DFT results

compound	space group	theory	correction by diffusion Monte Carlo to the cohesive energy [eV per atom]
LiBeAs	P4/nmm	diffusion Monte Carlo on cohesion (with LDA's fixed nodes, against r²SCAN+rVV10)	-0.25
rutile MgF2	P42/mnm	diffusion Monte Carlo on cohesion (with LDA's fixed nodes, against r²SCAN)	-0.03
SrP	P6̄2m, #189	diffusion Monte Carlo on cohesion (with LDA's fixed nodes, against r²SCAN+rVV10)	-0.34